Formula	Space group	System	Method	Remark	Result
CdMg5O6	C2/m, No. 12	Li_Cd, at the allowed chemical potentials that minimize its formation energy	r2SCAN with HSE06 band edges	further charges may be stable	formation energy at the VBM for charge state -1 1.31 eV
W3ZrFr2O12	C2, No. 5	V_Fr, at the allowed chemical potentials that minimize its formation energy	r2SCAN with HSE06 band edges	-	formation energy at the VBM for charge state +2 0.02 eV; formation energy at the VBM for charge state -1 3.09 eV
AgGaS2	Pna21	Co on Ga's site, in the growth that favours it most	r2SCAN with HSE06 band edges	-	formation energy at the VBM for charge state +2 0.79 eV; formation energy at the VBM for charge state +1 0.47 eV; formation energy at the VBM for charge state 0 0.71 eV; formation energy at the VBM for charge state -1 1.67 eV; formation energy at the VBM for charge state -2 4.75 eV
Ag2BeSiS4	I-4	S on Si's site, in the growth that favours it most	r2SCAN with HSE06 band edges	-	formation energy at the VBM for charge state -4 11.59 eV
Ag2CdSnSe2S2	Fmm2	Sr on Ag's site, in the growth that favours it most	r2SCAN+rVV10 with HSE06 band edges	-	formation energy at the VBM for charge state +1 0.80 eV; formation energy at the VBM for charge state 0 1.69 eV; formation energy at the VBM for charge state -1 3.24 eV
CaCu2O4	I41/a	interstitial Ca, in equilibrium with the phases into which the crystal would decompose	r2SCAN with HSE06 band edges	-	formation energy at the VBM for charge state 0 5.02 eV
Sn2Ba3O7	I4/mmm, No. 139	Sb_Sn, at the allowed chemical potentials that minimize its formation energy	r2SCAN with HSE06 band edges	further charges may be stable	formation energy at the VBM for charge state +1 -3.04 eV
luzonite-type In3GaAs4	P-43m	As on In's site, in the growth that favours it most	r2SCAN+rVV10 with HSE06 band edges	further charges may be stable	formation energy at the VBM for charge state +2 0.55 eV; formation energy at the VBM for charge state +1 0.86 eV